formula & symmetry & system & theory & remark & result \\
\hline
tetragonal RuCr4V5 & P4/mmm & - & r²SCAN & - & magnetic Curie temperature 1030 K; mean-field ordering temperature 1630 K; Weiss temperature -2480 K; magnon band width 701 meV \\
rhombohedral Pb5Mg2S5Se2 & R3m & - & DFT-LDA & doubtful: the gap is so narrow that the bands may be inverted & hole effective mass (harmonic mean over directions) 0.168 m0 \\
CaF2(110) on top of Si3Ge(112) [diamond structure (110)] & - & - & r2SCAN+rVV10 with HSE06 band edges & - & valence-band edge of the film above that of the substrate -6.83 eV; conduction-band edge of the film above that of the substrate 1.84 eV \\
tetragonal Ga4PtPd3Y2 & P-4m2 & - & r²SCAN & - & total DOS at the Fermi energy calculated with SOC 0.56 per eV per atom \\
MgGa2Se2S2 & R-3m & - & r2SCAN+rVV10 & - & C11 104 GPa; C12 36.7 GPa; C13 12.6 GPa; C33 49.4 GPa; C44 12.7 GPa; C14 -1.3 GPa \\
hexagonal CdRh3 & P63/mmc & - & PET-MAD-S 1.6 (machine-learned potential) & - & lowest Γ-point phonon frequency excluding acoustic modes (imaginary reported as negative) 28.75 cm-1 \\
orthorhombic Ga4AgPtY2 & Amm2 & - & r²SCAN & - & C11 162 GPa; C12 87.2 GPa; C13 49.1 GPa; C22 190 GPa; C23 60.5 GPa; C33 201 GPa \\
tetragonal Rh5HfSc2Si2 & P4/mbm & - & r²SCAN & - & partial DOS of Sc 3d states at E_F per eV and Sc atom 0.37; partial DOS of Hf 5d states at E_F per eV and Hf atom 0.28; partial DOS of Rh 4d states at E_F per eV and Rh atom 0.25; partial DOS of Si 3p states at E_F per eV and Si atom 0.21 \\
ZrTi2Nb & P4/mmm & - & r²SCAN & - & abs. cross section per particle volume (small sphere in water, 400–700 nm) 15 μm²/μm³; abs. cross section per particle volume (small sphere in water, 700–1350 nm) 4.5 μm²/μm³ \\
Mg3Se2S & P-3m1 & - & r²SCAN & - & density ρ 3.75 g/cc; ΔE vs. competing phases 21 meV/atom; energy of cohesion 3.71 eV/atom \\
Ca3GaAs3 & Cmce & - & r2SCAN+rVV10 shifted to the HSE06 gap & - & RI at 589 nm (along a) 3.83; n (E ∥ b, λ = 589 nm) 3.55; refractive index n_c at 589 nm 3.69 \\
monoclinic Nb2Ti2LaNa3O12 & C2 & - & HSE & - & calculated E_g 3.6 eV \\
monoclinic Ag2ZrB2O6 & C2/m & - & r²SCAN & - & conduction-band effective mass 0.45 m0 \\
cubic Cu3Ag4RbF12 & Im-3 & - & r²SCAN & - & magnetization M 0.2 μ_B/atom \\
β-Ga2O3 & C2/m & interstitial Ga & HSE & - & net magnetic moment of the defect with charge +3 0 Bohr magnetons; net magnetic moment of the defect with charge +1 0 Bohr magnetons \\
orthorhombic GaIn3F6 & Fmmm & holes & r2SCAN with spin–orbit coupling & The undoped crystal's own electrons and holes change the coefficient by 10 μV/K or more up to 10¹⁸ per cm³ at 900 K, and the second set's often at heavier doping and lower temperature too. Those values hang on the gap, and on giving electrons and holes the same relaxation time. r2SCAN usually makes a gap too narrow. HSE06 gives these bands a gap of 1.83 eV & Seebeck coefficient at 300 K and a carrier concentration of 1e+18 cm⁻³ 570 μV K⁻¹; Seebeck coefficient at 300 K and a carrier concentration of 1e+19 cm⁻³ 372 μV K⁻¹; Seebeck coefficient at 300 K and a carrier concentration of 1e+20 cm⁻³ 176 μV K⁻¹; Seebeck coefficient at 300 K and a carrier concentration of 1e+21 cm⁻³ 49 μV K⁻¹ \\
tetragonal MoGaO4F & P4/nmm & (001) facet, t_film = 8.0 Å & SCAN+rVV10 & - & CBM depth below vacuum 4.9 eV \\
orthorhombic PdCs2Sb2 & Cmcm & conduction-band electrons & HSE06 with spin–orbit coupling & - & Seebeck coefficient at 300 K and a carrier concentration of 1e+18 cm⁻³ -574 μV K⁻¹; Seebeck coefficient at 300 K and a carrier concentration of 1e+19 cm⁻³ -377 μV K⁻¹; Seebeck coefficient at 300 K and a carrier concentration of 1e+20 cm⁻³ -193 μV K⁻¹; Seebeck coefficient at 300 K and a carrier concentration of 1e+21 cm⁻³ -62 μV K⁻¹ \\
orthorhombic AlNaCs2P2 & Ibam & - & HSE & - & calculated E_g 2.3 eV \\
tetragonal PdK2Cl4 & P4/mmm & (110) facet, top layer a half layer of K, then Cl, from the bulk band edges & r2SCAN+rVV10 & - & CBM depth below vacuum 3.2 eV \\
rhombohedral OsGd6O12 & R-3 & - & r²SCAN & - & effective DOS N_v (T = 300 K) 1.9e+20 per cm³; splitting between the top valence band and the next same-spin band 0.09 eV; magnitude of the VBM offset between spin channels 0.97 eV \\
trigonal HgGeS & P3m1 & conduction-band electrons & r2SCAN with spin–orbit coupling & The undoped crystal's own electrons and holes change the coefficient by 10 μV/K or more up to 10¹⁹ per cm³ at 900 K, and the second set's often at heavier doping and lower temperature too. Those values hang on the gap, and on giving electrons and holes the same relaxation time. r2SCAN usually makes a gap too narrow. HSE06 gives these bands a gap of 0.94 eV & peak relaxation-time-normalized power factor at 600 K with S at least 100 μV K⁻¹ in absolute value 29 ×10¹⁰ W/(m K² s); peak relaxation-time-normalized power factor at 900 K with S at least 100 μV K⁻¹ in absolute value 57 ×10¹⁰ W/(m K² s) \\
TiPt2Zn2 & C2/m & - & r²SCAN & - & Ti 3d PDOS per atom integrated over occupied states 3.0; centre of gravity of the occupied Ti 3d states with respect to the Fermi energy -2.85 eV; Pt 5d PDOS per atom integrated over occupied states 9.1; centre of gravity of the occupied Pt 5d states with respect to the Fermi energy -4.11 eV; Zn 3d PDOS per atom integrated over occupied states 10; centre of gravity of the occupied Zn 3d states with respect to the Fermi energy -7.94 eV \\
KSbTe2 & P4mm & - & GGA-PBEsol & - & heat of formation -0.4 eV/atom \\
monoclinic TiGeTe6 & C2/m & tellurium-site oxygen, 4i site, fractional coordinates 0.37, 0, 0.54, growth regime where this defect forms most readily & r2SCAN+rVV10 with HSE06 band edges & - & defect formation energy at the valence band maximum (q = 0) 2.29 eV; defect formation energy at the valence band maximum (q = -2) 3.50 eV \\
orthorhombic CaErO4B & Pnma & - & r2SCAN shifted to the HSE06 gap & - & static refractive index n(0) 1.74; electronic dielectric constant 3.04; real refractive index (589 nm) 1.76; long-wavelength birefringence 0.031; optical anisotropy Δn (589 nm) 0.033; Abbe value 60 \\
BiI3 & P-31m & Zr on Bi's site & r2SCAN+rVV10 with HSE06 band edges & - & (+1/0) donor level above the valence band 1.92 eV; donor ionization energy (+1/0) 0.96 eV; (-1/-3) transition level above the valence band 2.66 eV; (-1/-3) transition level below the conduction band 0.22 eV \\
orthorhombic RhPO4 & Imma & holes & r2SCAN with spin–orbit coupling & The undoped crystal's own electrons and holes change the coefficient by 10 μV/K or more up to 10¹⁸ per cm³ at 900 K, and the second set's often at heavier doping and lower temperature too. Those values hang on the gap, and on giving electrons and holes the same relaxation time. r2SCAN usually makes a gap too narrow. HSE06 gives these bands a gap of 3.14 eV & maximum S²σ/τ at 300 K 6.6 ×10¹⁰ W/(m K² s); maximum S²σ/τ at 600 K 8.9 ×10¹⁰ W/(m K² s); maximum S²σ/τ at 900 K 10 ×10¹⁰ W/(m K² s) \\
RhSCl & P63mc & - & HSE & - & mean intralayer hole effective mass with the HSE06 hybrid functional 2.33 m0 \\
HfMo2 & Fd-3m & - & r²SCAN & - & Hf 5d PDOS per atom integrated over occupied states 2.8; centre of gravity of the occupied Hf 5d states with respect to the Fermi energy -1.74 eV; Mo 4d PDOS per atom integrated over occupied states 5.2; centre of gravity of the occupied Mo 4d states with respect to the Fermi energy -2.35 eV \\
RbSr2Ta3O10 & P4/mmm & - & r2SCAN shifted to the HSE06 gap & - & static refractive index n(0) 1.94; electronic dielectric constant 3.76; real refractive index (589 nm) 1.98; long-wavelength birefringence 0.054; optical anisotropy Δn (589 nm) 0.053; Abbe value 35 \\
tetragonal CuW & P4/mmm & - & GGA-PBEsol & - & electrical resistivity at 300 K 12 micro-ohm cm \\